Simulation summary

With DFT (r2SCAN), we obtain for RhScSb in F4̄3m, No. 216 a bulk modulus of 123 GPa.

With DFT (r2SCAN), we obtain for CsAuSe₂O₈ in C2/m, No. 12 an elastic constant (C46) of 5.7 GPa.

With DFT-PBEsol, we obtain for Sn₃Ni₂Cu₄Sb₃ in R32, No. 155 (under biaxial strain of +2% in the (112̄0) plane) a lowest optical phonon at the zone centre (negative if imaginary) of 75.46 cm⁻¹.

With r2SCAN+rVV10 shifted to the HSE06 gap, we obtain for ZrMgLi₂Te₄ in P2/m, No. 10 a refractive index at 589 nm (nearly perpendicular to the bc plane) of 3.39, a refractive index at 589 nm (along b) of 4.29 and a refractive index at 589 nm (at 9° from c) of 4.26.